According to hybrid DFT (HSE06), C6H8MnO4S2 (space group P21212) has a calculated bandgap of 4.89 eV. According to DFT (r2SCAN), PtAg2Au4 (space group C2/m) has an interband ε2 at 3 eV of 8.6 and an interband ε2 at 5 eV of 5.0. At the r2SCAN+rVV10 with HSE06 band edges level, an orthorhombic CaB2O4(101)/orthorhombic La4O4Se3(100) junction shows a valence band offset Ev(film) − Ev(substrate) of -2.37 eV and a conduction band offset Ec(film) − Ec(substrate) of 2.62 eV. At the DFT (r2SCAN) level, Pt4Cu7Au (space group P-3m1) shows a mean atomic volume of 13.5 Å³ per atom.